First-principles data

tetragonal Hf3SiO8 in I-42m, No. 121, hafnium vacancy (V(Hf)), site 4d at 0 0.5 0.25 | DFT-HSE06 | (1+/0) CTL above the VBM 1.33 eV | (1+/0) CTL below the CBM 4.99 eV | (0/1-) CTL above the VBM 1.78 eV | (0/1-) CTL below the CBM 4.54 eV | (1-/4-) CTL above the VBM 1.81 eV | (1-/4-) CTL below the CBM 4.51 eV
cubic RbK2Bi in Fm-3m, No. 225, strontium substitutional on rubidium (Sr(Rb)), 1 in 8 | TASK (remark: doubtful) | total magnetic moment per cell 1 μB
triclinic BaBS3 in P1, No. 1 | Boltzmann equation in r2SCAN | r2SCAN BTE coherent share of κ_lat at 300 K 26.27 % | maximum-to-minimum directional phonon thermal conductivity ratio at 300 K from the r²SCAN functional 1.65 | lowest directional κ_L at 300 K (r2SCAN) 0.44 W/mK | mean fractional phonon linewidth ⟨Γ/ω⟩ at T = 300 K from r²SCAN 5.0 % | average lattice thermal conductivity at 300 K from the Boltzmann transport equation with r2SCAN 0.59 W/mK
trigonal Mg2ZnO3 in P-3m1, No. 164, neutral interstitial hydrogen (H(i)), 24-atom cell | DFT-PBEsol (remark: doubtful) | total magnetic moment per cell 0.124 μB | maximum site-projected spin moment 0.018 μB
orthorhombic SbO2(OH) in Fdd2, No. 43 | DFT-r2SCAN | formation energy from the elements -1.28 eV per atom
tetragonal Mg3AuAg2 in P4/mmm, No. 123 | PET-MAD-S 1.6 (machine-learned potential) | elastic stiffness constant C44 53.83 GPa | Hill-averaged Poisson ratio 0.315 | polycrystalline longitudinal sound velocity 3.829 km s⁻¹ | polycrystalline transverse sound velocity 1.990 km s⁻¹ | Debye temperature from elastic constants 253.8 K
Sc6GeTe5 in C2/m | DFT-r2SCAN | spectral position of the reflectivity minimum 700 nm | reflectance at the dip 25 %
tetragonal MgTaPt2 in P4/mmm, No. 123 | MS-B86bl | volume 15.8 Å³ per atom
monoclinic Li2BiPuS4 in P2/m, No. 10 | DFT-r2SCAN | energy above the convex hull 7 meV/atom | energy of cohesion 3.94 eV per atom | density 5.72 g/cc | formation enthalpy with spin-orbit coupling -1.322 eV per atom
trigonal TiW2RuN4 in P-3m1, No. 164 | r2SCAN-L | DOS within ~0.2 eV of E_F 0.658 states/eV per atom
orthorhombic Y2Mo3O12 in Pba2, No. 32, chlorine substitutional on oxygen (Cl(O)), site 4c at 0.18 0.37 0.64, in the growth that favours it most | r2SCAN with HSE06 band edges | charge-state +1 formation energy (E_F at the VB maximum) -2.02 eV | charge-state 0 formation energy (E_F at the VB maximum) 2.04 eV | charge-state -1 formation energy (E_F at the VB maximum) 7.52 eV
tetragonal Y2Pt3GaAl4 in P-4m2, No. 115 | DFT-r2SCAN | volume 18.4 Å³ per atom
CaNiCrO(PO4)2 in Pnma | r2SCAN+U shifted to the HSE06 gap | long-wavelength limit of the optical refractive index n_∞ 1.82 | high-frequency dielectric constant ε_∞ 3.30 | index of refraction at 589 nm 1.87 | optical birefringence (λ → ∞) 0.127 | double refraction for 589 nm light 0.184 | photon energy hν at the 1 per micron onset of direct absorption 3.06 eV
I4/mmm ZrH2(101) on Fm-3m YN(100) | r2SCAN+rVV10 (remark: this method failed a lab check: work of separation) | interface separation energy 1.08 J m⁻²
Li3Mn3CrO8 in C2/m | r2SCAN+U | energy above the convex hull 81 meV/atom | density 4.25 g/cc
rhombohedral La3Pt4 in R-3, No. 148 | DFT-r2SCAN (remark: without LO-TO splitting) | highest optical phonon frequency at Γ 144 1/cm